Cu₉Au₂Ge (No. 123) | DFT-r2SCAN | rigidity modulus: 45 GPa | Young modulus: 124 GPa
beta-Na₂CuP₂O₇ | DFT-r2SCAN | rigidity modulus: 27.3 GPa | Young modulus: 68.9 GPa | ν: 0.26 | crystallographic density Dx: 3.09 g/cm3 | inverse volume compressibility: 46.6 GPa | universal anisotropy factor AU: 1.0
BaMo₂O₂(P₂O₇)₂ (No. 14) | r2SCAN+U | rigidity modulus: 35.6 GPa | Young modulus: 92.1 GPa | ν: 0.29 | crystallographic density Dx: 3.85 g/cm3 | inverse volume compressibility: 71.3 GPa | universal anisotropy factor AU: 0.91
Sc6O (P-31m) | DFT-r2SCAN | rigidity modulus: 45.0 GPa | Young modulus: 112 GPa | ν: 0.24 | crystallographic density Dx: 3.24 g/cm3 | inverse volume compressibility: 72.8 GPa | universal anisotropy factor AU: 0.11